First-principles data

| Formula | Space group | Method | Result |
|---|---|---|---|
| orthorhombic ThMoB4 | Cmmm | DFT-r2SCAN | unit cell volume 273.4 Å³; number of formula units Z 4 |
| TiRuO4 | Cmmm | DFT-r2SCAN | unit cell volume 126.6 Å³; number of formula units Z 2 |
| CsCl-type ScRu | - | PET-MAD-S 1.6 (machine-learned potential) | unit cell volume (Z = 1) 32.62 Å³ |
| Rh2Th2O7 | Fd-3m | DFT-r2SCAN | unit cell volume 1143 Å³; number of formula units Z 8; volume per atom 12.99 Å³ |
| tetragonal Hf5Mn4Cu | P4/mmm | DFT-PBEsol | unit cell volume 154.8 Å³; number of formula units Z 1 |
| monoclinic Sn4Hg2Se3Te3 | Pm | DFT-PBEsol | unit cell volume 360.9 Å³; number of formula units Z 1; volume per atom 30.08 Å³ |
| tetragonal MnRh2Cd4 | P4/mmm | DFT-PBEsol | unit cell volume (7 atoms) 125.6 Å³ |
| MoTa3Co8 | P3m1 | EAM (force field) | unit cell volume 155.9 Å³; number of formula units Z 1 |